Crystal  Space group  Method  Result  measured
Ba-Ga-Sn compound Ba4Ga3Sn  Pmm2  DFT-r2SCAN  volume magnetization μ0M 0.061 T; DOS spin polarization at EF -7 %  -
lutetium uranium oxide Lu3U2O10  C2/m  r2SCAN+U  volume magnetization μ0M 0.064 T  -
half-Heusler MnPtSb  -  DFT-r2SCAN  volume magnetization μ0M 0.81 T; DOS spin polarization at EF 43 %  saturation magnetisation = 0.691 T (bulk value, approximate)
CuCo2FeCr8S16  R3m  DFT-r2SCAN  volume magnetization μ0M 0.31 T  -
Ca2GdMoO6  P21/c  r2SCAN+U  volume magnetization μ0M 0.71 T  -
barium cerium niobium oxide Ba2CeNbO6  C2/m  r2SCAN+U  volume magnetization μ0M 0.073 T  -